1. Y5Ir4In [#123]: DFT (r2SCAN) average Bader charge of Y 1.65 e, average Bader charge of Ir -1.79 e, average Bader charge of In -1.09 e
2. LiSrN [#131]: DFT (r2SCAN) Li RMS displacement per axis at 298 K 0.120 Å, Sr RMS displacement per axis at 298 K 0.090 Å, N RMS displacement per axis at 298 K 0.101 Å
3. In2RuI8 [C2/m]: r²SCAN+rVV10 formation enthalpy -0.43 eV per atom
4. Au2GaBi [R-3m]: DFT (r2SCAN) free-carrier plasma energy without interband screening 7.96 eV, lowest unscreened intraband plasma energy over electric-field directions 7.74 eV, position of the lowest plasmon resonance 10.42 eV, plasmonic quality factor −ε_1/ε_2 at 633 nm 1.2, total solar absorptance of an opaque surface 21 %, visible light transmission (VLT) through a 10 nm film 19 %
5. Cu3ZnV4O14 [P1]: r²SCAN+U EFG V_zz (Zn) 3.84 ×10²¹ V/m², EFG asymmetry parameter η at the Zn site 0.27, Zn NQCC (absolute value) 11.3 MHz, highest Zn NQR frequency 3.35 MHz
6. CaIn2O4 [#227], O_i: hybrid DFT (HSE06) (remark: further charges may be stable) E(+1/0) - E_VBM 0.86 eV, E_CBM - E(+1/0) 2.70 eV, E(0/-2) - E_VBM 3.01 eV, E_CBM - E(0/-2) 0.55 eV
7. Hg2ZnS3 [#36], Hg_Zn, in the growth that favours it most: r²SCAN with HSE06 band edges (remark: further charges may be stable) formation energy in the +2 charge state with the Fermi level at the valence band maximum 0.04 eV, formation energy in the 0 charge state with the Fermi level at the valence band maximum 0.22 eV
8. Pd12Cu3Sn [P4/mmm]: DFT (r2SCAN) unscreened plasma frequency 4.61 eV, r.m.s. Fermi speed 3.40 ×10⁵ m/s, ρλ 9.70 ×10⁻¹⁶ Ω m², ħω_p,min 4.24 eV, largest intraband plasma frequency 4.78 eV, ρλ along the most favorable axis 8.95 ×10⁻¹⁶ Ω m²
9. Sc4AgNi2Cd [#166]: PET-OMat-S (machine-learned potential) atomic volume 18.5 Å^3/atom
10. LiSmGe [#189]: r²SCAN+SOC (remark: The undoped crystal's own electrons and holes change the coefficient by 10 μV/K or more up to 10²⁰ per cm³ at 300 K, up to 10²⁰ at 600 K and up to 10²¹ at 900 K, and the second set's often at heavier doping and lower temperature too. Those values, of which some even have their sign reversed, hang on the overlap, and on giving electrons and holes the same relaxation time. r2SCAN can close a real gap. In the DFT code and without spin-orbit coupling, HSE06 gives these bands no gap) intrinsic carrier density at 300 K 1.7e+19 per cm³, intrinsic carrier density at 600 K 5.2e+19 per cm³, intrinsic carrier density at 900 K 1.1e+20 per cm³
11. RbUSbO6 [#74]: DFT (r2SCAN) atomic volume 17.2 Å^3/atom
12. Cs2In3 [I4/mmm]: DFT (r2SCAN) reflectivity (450 nm) 54 %, reflectivity (550 nm) 57 %, reflectivity (633 nm) 53 %, reflectivity (650 nm) 53 %
13. C12H20Cl2CuN4O12 [#2]: r²SCAN+rVV10 Cu magnetic moment 0.61 μ_B
14. La4CoSb2 [#139]: r²SCAN+rVV10 resistivity–mean free path product along the worst axis 31.3 ×10⁻¹⁶ Ω m²
15. La3HfO [#221], (111)-oriented surface: r²SCAN+rVV10 electron work function 3.43 eV
16. CoTaTe2 [#156], at 600 K: r²SCAN+rVV10 phonon frequency at which cumulative κ_lat reaches 50% of the total 54 cm^-1, phonon frequency at which cumulative κ_lat reaches 90% of the total 90 cm^-1
17. θ-Al2O3, interstitial Cl (Cl_i) diffusion, charge state +1: hybrid DFT (HSE06) (remark: this method missed its lab check) diffusion barrier along [0 1 0] 0.19 eV
18. C18H24N10O12Zn [#2]: r²SCAN+SOC valence-band spin-splitting energy 0.00 meV, linear-in-k valence-band spin-splitting parameter 0.00 eV Å, SOC-induced conduction-band spin splitting 0.00 meV, conduction band spin splitting parameter α_c 0.00 eV Å
19. Sc2AsTe [#194], -3% biaxial strain in the (0001) plane, other dimensions held: DFT-PBEsol lowest optical phonon frequency at Γ (imaginary shown as negative) 89.16 cm^-1
20. cubic TaC(100) on top of orthorhombic FeP2(010): r²SCAN+rVV10 (remark: this method failed a lab check: work of separation) work per unit area to separate the interface into two free surfaces 1.48 J/m²
21. BaSrNiWO6 [#216], Va_O^{0}, O-rich: r²SCAN+U energy of formation 5.62 eV
22. NaLuS2 [#166], Va_Na, in the growth that favours it most: r²SCAN with HSE06 band edges (remark: further charges may be stable) formation energy in the +1 charge state with the Fermi level at the valence band maximum 1.33 eV, formation energy in the -1 charge state with the Fermi level at the valence band maximum 1.67 eV
23. orthorhombic Ba2ZnSb2(010) on top of hexagonal CdSe(11-20): r²SCAN+rVV10 work per unit area to separate the interface into two free surfaces 0.814 J/m², shortest film–substrate distance 2.92 Å, interfacial dipole energy -2.43 eV
24. BaGdCuSe2S [Cmcm]: r²SCAN+rVV10 m_h* along a 0.50 m₀, hole effective mass along [010] 1.3 m₀, effective hole mass along the crystallographic c axis 1.8 m₀